Computed values

We ran r2SCAN+rVV10 on C6H16Br4Cu2N2 [P2_1/c] and found that its nitrogen electric field gradient (V_zz) is -1.76 ×10²¹ V/m², its electric field gradient asymmetry η at the nitrogen nucleus is 0.86, its N quadrupolar coupling magnitude is 0.869 MHz, its highest ν_NQR(N) is 0.838 MHz, its copper electric field gradient (V_zz) is 1.61 ×10²¹ V/m² and its electric field gradient asymmetry η at the copper nucleus is 0.68.
We ran r2SCAN on the Mg_i defect in NdNi6Ge4 [P-6m2] (remark: with one Ni atom pushed out of its site, with the framework broken) and found that its binding energy of a single interstitial Mg atom is -2.42 eV.
When HfZr2NiAg2Al3 [Amm2] is calculated with r2SCAN, the worst-axis resistivity scaling figure of merit ρ_0 × λ is 54.7 ×10⁻¹⁶ Ω m².
We ran r2SCAN on the 119Sn Mössbauer parameters of La3Sn7 [Cmmm] and found that its average Mössbauer isomer shift (IS) referenced to CaSnO3 or SnO2 is 2.35 mm/s.
When germanium monotelluride (GeTe) [P4_2/ncm] is calculated with r2SCAN, the magnetic moment is 0.00 Bohr magnetons per atom.
We ran r2SCAN on Au3Ga2 [Pnma] and found that its N(E_F) is 0.25 per eV per atom.
When V4CuGa [Cmmm] is calculated with r2SCAN, the crystallographic density D_x is 7.002 g/cm³, the average nearest-neighbor distance is 2.548 Å, the length of lattice vector a is 4.347 Å, the b lattice parameter is 8.448 Å, the c lattice constant is 4.353 Å and the mean distance between the copper site and the 14 closest atoms is 2.776 Å.
We ran r2SCAN+rVV10 shifted to the HSE06 gap on C9H8N2O [P2_1] and found that its n(589 nm) at 30° from the a axis is 1.55, its RI at 589 nm (along b) is 2.19 and its refractive index (589 nm, 23° from c) is 2.22.
We ran r2SCAN+rVV10 on montroydite (HgO) [Pnma] (at 300 K) and found that its cutoff frequency for 50% of the phonon heat transport is 61 cm⁻¹ and its cutoff frequency for 90% of the phonon heat transport is 219 cm⁻¹.
We ran r2SCAN+rVV10 on the (001) Hf3Te2 surface [I4/mmm] (top layer Te, then Hf) and found that its E_cleav is 28.7 meV/Å^2 and its half the trace of the surface stress tensor (tensile positive) is 0.0 N/m.
We ran r2SCAN+rVV10 on C2H8N6NiS2 [P21/c] and found that its sulfur electric field gradient (V_zz) is 19.0 ×10²¹ V/m², its electric field gradient asymmetry η at the sulfur nucleus is 0.36, its S quadrupolar coupling magnitude is 31.9 MHz and its highest ν_NQR(S) is 16.3 MHz.
We ran r2SCAN+rVV10 on amorphous silicon aluminum oxynitride (Si0.89Al0.11O1.076N0.579) (remark: a learned potential made the glass) and found that its Born effective charge averaged over Al atoms is 2.74 e, its Born effective charge averaged over N atoms is -2.13 e, its Born effective charge averaged over O atoms is -1.78 e and its Born effective charge averaged over Si atoms is 3.20 e.